Within AM05, AlTa₄C₃ in No. 194 is found to have a unit cell volume (16 atoms) of 200.0 Å³ and a volume per atom of 12.50 Å³.

MgCd2Zn3Te6 in P3m1 was studied in HISS+SOC, where its cell volume equals 376.5 Å³ and its number of formula units Z equals 1.

Within BLYP, Ba2TbNbO6 in I4/m is found to have a cell volume of 319.8 Å³ and a number of formula units Z of 2.

Within MACE-MPA-0 (machine-learned potential), HfW2N3 in P-3m1 (remark: doubtful: it relaxed to a cell whose proportions differ from the given one's by over 8%) is found to have a unit cell volume (6 atoms) of 65.81 Å³.